Computed values

Q: What does PET-MAD-S 1.6 (machine-learned potential) give for tetragonal PdAl₈ (I4/mmm, no. 139)?
A: The conventional cell volume (18 atoms) is 275.1 Å³ and the volume per atom is 15.28 Å³.

Q: What does GFN1-xTB (tight binding) give for tetragonal InB₄N₅ (I4̄, no. 82)?
A: The unit cell volume (20 atoms) is 150.4 Å³.

Q: What does PBEsol give for TiNbRu2 (P4/mmm)?
A: The unit-cell volume (Z = 1) is 58.94 Å³.

Task: estimate the PBEsol result for tetragonal MgAl₄ (I4/m, no. 87).
Answer: volume of the unit cell (10 atoms) 172.3 Å³

Task: estimate the MACE-MPA-0 (machine-learned potential) result for tetragonal Ti₃In (I4/mmm, no. 139).
Answer: cell volume V 144.8 Å³ and number of formula units Z 2

Q: What does r²SCAN give for monoclinic LiAgPuS₃ (P2₁/m, no. 11)?
A: The cell volume V (Z = 2) is 254.0 Å³.

Q: What does PBEsol give for monoclinic Na₄FeO₃ (Cc, no. 9)?
A: The cell volume V is 474.2 Å³, the number of atoms in the cell is 32 and the volume per atom is 14.82 Å³.

Task: estimate the rev-vdW-DF2 result for rhombohedral GeBi₂Se₄ (R3m, no. 160).
Answer: unit cell volume (hexagonal axes) 572.6 Å³ and number of formula units Z 3

Task: estimate the r2SCAN+rVV10 result for orthorhombic Rb₂PdPt₂S₄ (Fmmm, no. 69).
Answer: volume of the conventional unit cell 879.1 Å³, number of formula units Z 4 and volume per atom 24.42 Å³

Task: estimate the MACE-MPA-0+D3(BJ) (machine-learned potential) result for orthorhombic Al₂Ga₃P₅ (Imm2, no. 44).
Answer: cell volume V 404.4 Å³, number of formula units Z 2 and volume per atom 20.22 Å³

Q: What does r2SCAN+D3(BJ)-ATM give for orthorhombic Y₂O (Fddd, no. 70)?
A: The unit cell volume is 479.0 Å³ and the number of formula units Z is 8.

Q: What does r²SCAN give for tetragonal TiPd₆Sb (P4/mmm, no. 123)?
A: The volume of the conventional unit cell (8 atoms) is 123.9 Å³.

Task: estimate the r2SCAN+rVV10 result for hexagonal Y₄SnN₃ (P6₃/mmc, no. 194).
Answer: conventional cell volume 280.0 Å³ and number of formula units Z 2

Q: What does r²SCAN give for monoclinic GdW₂N₄ (Pc, no. 7)?
A: The unit-cell volume (14 atoms) is 175.1 Å³.

Task: estimate the r2SCAN+rVV10 result for tetragonal SrPd₂P₂ (I4/mmm, no. 139).
Answer: volume of the conventional unit cell (Z = 2) 174.2 Å³ and volume per atom 17.42 Å³

Q: What does PBEsol give for cubic ZnTiCl₆ (Fm3̄m, no. 225)?
A: The unit-cell volume (Z = 4) is 856.3 Å³ and the volume per atom is 26.76 Å³.

Task: estimate the PBEsol result for trigonal NaAg₂LaP₂ (P3̄m1, no. 164).
Answer: unit cell volume 122.9 Å³ and number of formula units Z 1

Q: What does r²SCAN give for tetragonal GdBi₃O₆ (P4̄, no. 81)?
A: The volume of the unit cell is 718.8 Å³ and the number of formula units Z is 4.

Q: What does r2SCAN+D3(BJ) give for orthorhombic ordered In₀.₆Al₀.₄P₀.₆Sb₀.₄ (Imm2, no. 44)?
A: The unit-cell volume (20 atoms) is 526.8 Å³ and the volume per atom is 26.34 Å³.

Q: What does r²SCAN give for tetragonal Y₂BiO₂ (I4/mmm, no. 139)?
A: The unit cell volume is 201.9 Å³ and the number of formula units Z is 2.

Q: What does r²SCAN give for PtPdZn4 (C2/m)?
A: The cell volume V is 168.2 Å³, the number of formula units Z is 2 and the volume per atom is 14.02 Å³.

Task: estimate the PBEsol result for rhombohedral Ru₈SiGe₇ (R3, no. 146).
Answer: volume of the conventional unit cell (hexagonal axes) 668.9 Å³ and number of formula units Z 3

Q: What does r²SCAN give for Ruddlesden–Popper Sr3Ti2O7 (I4/mmm)?
A: The unit-cell volume is 309.8 Å³, the number of atoms in the cell is 24 and the volume per atom is 12.91 Å³.

Q: What does r²SCAN give for cubic LiPd₆Pb (Fm3̄m, no. 225)?
A: The volume of the conventional unit cell is 504.0 Å³ and the number of atoms in the cell is 32.

Task: estimate the LDA result for tetragonal SnGeO₂ (P4/nmm, no. 129).
Answer: conventional cell volume 117.3 Å³ and number of formula units Z 2

Task: estimate the r²SCAN result for cubic NiBe₃ (Fm3̄m, no. 225).
Answer: volume of the conventional unit cell (16 atoms) 133.6 Å³

Q: What does PBE give for trigonal BaPb₂Ti₃O₉ (P3m1, no. 156)?
A: The cell volume (15 atoms) is 196.6 Å³ and the volume per atom is 13.11 Å³.

Q: What does r²SCAN give for cubic ScMo₃C₃ (Pm3̄m, no. 221)?
A: The unit cell volume (Z = 1) is 81.55 Å³.

Task: estimate the PBEsol result for monoclinic ordered InP₀.₄As₀.₆ (C2, no. 5).
Answer: unit cell volume (20 atoms) 542.2 Å³

Task: estimate the PBEsol result for monoclinic lithium orthoantimonate (C2/m, no. 12).
Answer: conventional cell volume (16 atoms) 151.1 Å³

Task: estimate the r²SCAN result for monoclinic Mg₃Pd₆AgAu₂ (C2/m, no. 12).
Answer: volume of the unit cell (Z = 2) 379.8 Å³

Task: estimate the r²SCAN result for tetragonal SrZnAsF (P4/nmm, no. 129).
Answer: conventional cell volume 153.3 Å³, number of formula units Z 2 and volume per atom 19.16 Å³